Compound  Space group  Theory  Compression modulus [GPa]
monoclinic HfSnSi<sub>2</sub>CGe<sub>3</sub>  Cm  PET-MAD-S 1.6 (machine-learned potential)  80